DFT results

| Crystal | Symmetry | Functional | Result |
|---|---|---|---|
| Zr3FeCu2S8 | R-3m | r²SCAN shifted to the HSE06 gap | calculated onset energy in excess of the band gap E_g 0.00 eV; optical absorption edge at 10 μm⁻¹ (direct transitions only) 1.01 eV; 589 nm absorption coefficient due to k-conserving transitions 29 per μm; ideal PCE at 0.5 μm absorber thickness (direct transitions only) 26.2 % |
| CrIn3Mg2S8 | R-3m | r²SCAN shifted to the HSE06 gap | calculated onset energy in excess of the band gap E_g 0.33 eV; optical absorption edge at 10 μm⁻¹ (direct transitions only) 3.40 eV; 589 nm absorption coefficient due to k-conserving transitions 0.00 per μm; ideal PCE at 0.5 μm absorber thickness (direct transitions only) 5.5 % |
| TeS2 | C2 | r²SCAN+rVV10 shifted to the HSE06 gap | calculated onset energy in excess of the band gap E_g 0.37 eV; optical absorption edge at 10 μm⁻¹ (direct transitions only) 2.39 eV; 589 nm absorption coefficient due to k-conserving transitions 0.00 per μm; ideal PCE at 0.5 μm absorber thickness (direct transitions only) 14.2 % |
| InYTe2 | Amm2 | r²SCAN+rVV10 shifted to the HSE06 gap | calculated onset energy in excess of the band gap E_g 0.10 eV; 589 nm absorption coefficient due to k-conserving transitions 52 per μm; ideal PCE at 0.5 μm absorber thickness (direct transitions only) 5.4 % |
| Tl5K3Br8 | R-3m | r²SCAN shifted to the HSE06 gap with spin–orbit coupling | calculated onset energy in excess of the band gap E_g 0.12 eV; optical absorption edge at 10 μm⁻¹ (direct transitions only) 3.98 eV; 589 nm absorption coefficient due to k-conserving transitions 0.00 per μm; ideal PCE at 0.5 μm absorber thickness (direct transitions only) 6.5 % |
| NpBiPbO6 | P4_2nm | r²SCAN shifted to the HSE06 gap | calculated onset energy in excess of the band gap E_g 0.89 eV; optical absorption edge at 10 μm⁻¹ (direct transitions only) 3.25 eV; 589 nm absorption coefficient due to k-conserving transitions 0.00 per μm; ideal PCE at 0.5 μm absorber thickness (direct transitions only) 5.0 % |
| AuPd2AgF8 | P-1 | r²SCAN+rVV10 shifted to the HSE06 gap | calculated onset energy in excess of the band gap E_g 0.11 eV; optical absorption edge at 10 μm⁻¹ (direct transitions only) 1.26 eV; ideal PCE at 0.5 μm absorber thickness (direct transitions only) 29.3 % |
| CuIn2S4 | Imma | r²SCAN shifted to the HSE06 gap | calculated onset energy in excess of the band gap E_g 0.10 eV; optical absorption edge at 10 μm⁻¹ (direct transitions only) 1.62 eV; 589 nm absorption coefficient due to k-conserving transitions 28 per μm; ideal PCE at 0.5 μm absorber thickness (direct transitions only) 28.9 % |
| Cs2NiAs2 | Cmcm | r²SCAN+rVV10 shifted to the HSE06 gap | calculated onset energy in excess of the band gap E_g 0.25 eV; optical absorption edge at 10 μm⁻¹ (direct transitions only) 2.14 eV; 589 nm absorption coefficient due to k-conserving transitions 5.9 per μm; ideal PCE at 0.5 μm absorber thickness (direct transitions only) 21.7 % |
| Sn2PaNa3S6 | C2/m | r²SCAN shifted to the HSE06 gap | calculated onset energy in excess of the band gap E_g 0.44 eV; optical absorption edge at 10 μm⁻¹ (direct transitions only) 2.82 eV; 589 nm absorption coefficient due to k-conserving transitions 0.030 per μm; ideal PCE at 0.5 μm absorber thickness (direct transitions only) 12.4 % |
| VCu3Ba2S6 | C2/c | r²SCAN shifted to the HSE06 gap | calculated onset energy in excess of the band gap E_g 0.17 eV; optical absorption edge at 10 μm⁻¹ (direct transitions only) 1.89 eV; 589 nm absorption coefficient due to k-conserving transitions 19 per μm; ideal PCE at 0.5 μm absorber thickness (direct transitions only) 25.6 % |
| U2P3O12 | Cc | r²SCAN+U shifted to the HSE06 gap | calculated onset energy in excess of the band gap E_g 0.18 eV; optical absorption edge at 10 μm⁻¹ (direct transitions only) 4.37 eV; 589 nm absorption coefficient due to k-conserving transitions 4.8 per μm; ideal PCE at 0.5 μm absorber thickness (direct transitions only) 12.7 % |
| MnCs2Cl5 | I4mm | r²SCAN+U+rVV10 shifted to the HSE06 gap | calculated onset energy in excess of the band gap E_g 0.32 eV; optical absorption edge at 10 μm⁻¹ (direct transitions only) 2.33 eV; 589 nm absorption coefficient due to k-conserving transitions 0.00 per μm; ideal PCE at 0.5 μm absorber thickness (direct transitions only) 13.0 % |
| Bi3NaO4At2 | Amm2 | r²SCAN shifted to the HSE06 gap with spin–orbit coupling | calculated onset energy in excess of the band gap E_g 0.07 eV; optical absorption edge at 10 μm⁻¹ (direct transitions only) 2.15 eV; 589 nm absorption coefficient due to k-conserving transitions 9.2 per μm; ideal PCE at 0.5 μm absorber thickness (direct transitions only) 29.1 % |
| NpCuTlS3 | Cmcm | r²SCAN shifted to the HSE06 gap | calculated onset energy in excess of the band gap E_g 0.35 eV; optical absorption edge at 10 μm⁻¹ (direct transitions only) 2.31 eV; 589 nm absorption coefficient due to k-conserving transitions 2.4 per μm; ideal PCE at 0.5 μm absorber thickness (direct transitions only) 17.7 % |
| Bi2HgRb4 | R-3m | r²SCAN+rVV10 shifted to the HSE06 gap | calculated onset energy in excess of the band gap E_g 0.60 eV; optical absorption edge at 10 μm⁻¹ (direct transitions only) 2.07 eV; 589 nm absorption coefficient due to k-conserving transitions 13 per μm; ideal PCE at 0.5 μm absorber thickness (direct transitions only) 18.8 % |